Simulation summary

At the DFT (r2SCAN) level, Sn₂Ca₃GeF₁₈ [R32] shows a formation energy of -3.3 eV per atom.
At the DFT (r2SCAN) level, WHfSi [Pnma] shows a formation energy of -0.7 eV per atom.
At the r2SCAN+U+rVV10 level, FeTl₃Cl₅ [I422] shows a formation energy of -1.2 eV per atom.
According to PET-OMat-S (machine-learned potential), CoW [Pmma] has a formation energy of 0.1 eV per atom.
According to DFT (r2SCAN), LaMg2Si2 [P4/mmm] has a formation energy of -0.5 eV per atom.
At the DFT (r2SCAN) level, Ru₆WSc₅ [Cmmm] shows a formation energy of -0.6 eV per atom.
According to DFT (r2SCAN), Ti₂La₂O₅S₂ [I4/mmm] has a formation energy of -3.2 eV per atom.
At the DFT (r2SCAN) level, Bi₄PbBa₃O₁₂ [P1] shows a formation energy of -1.8 eV per atom.
According to hybrid DFT (HSE06), Na2CoS2 [Ibam] (remark: doubtful: it relaxed to a cell whose proportions differ from the given one's by over 8%) has a formation energy of -1.1 eV per atom.
At the DFT (r2SCAN) level, Ga₂Ni₄Sc₃ [C2/m] shows a formation energy of -0.6 eV per atom.
According to mBEEF, SnInNb₄Hf₄ [Cmmm] (remark: doubtful: it includes the strain energy of another functional's geometry) has a formation energy of -0.2 eV per atom.
At the DFT (r2SCAN) level, NaGeP [R3m] shows a formation energy of -0.4 eV per atom.
According to hybrid DFT (HSE06), In4AlSb5 [R-3m] has a formation energy of 0.0 eV per atom.
At the DFT (r2SCAN) level, LaSc2Zn [P4mm] shows a formation energy of -0.1 eV per atom.
At the r2SCAN+rVV10 level, Zr₂Se₅ [Pmmn] shows a formation energy of -1.3 eV per atom.
According to AM05, Ti₂Se [P6₃/mmc] has a formation energy of -0.8 eV per atom.